| Compound | Space group | Functional | Remark | Extinction coefficient κ (λ = 589 nm) |
|---|---|---|---|---|
| HfTiFe3Sb2 | R3m | r²SCAN | doubtful: two programs disagree under PBEsol | 2.568 |